Calculated properties

According to r2SCAN+rVV10, gold bismuth antimonide (Au<sub>2</sub>BiSb) (R-3m, No. 166) (remark: metallic, and in good metals electrons carry most of the heat) has a B/G of 4.57, a v<sub>l</sub> of 3.09 km s⁻¹, a v<sub>t</sub> of 1.27 km s⁻¹, an average speed of sound of 1.44 km s⁻¹, a Debye temperature (Θ<sub>D</sub>) of 149 K and a minimum lattice thermal conductivity κ<sub>min</sub> of 0.38 W/m·K.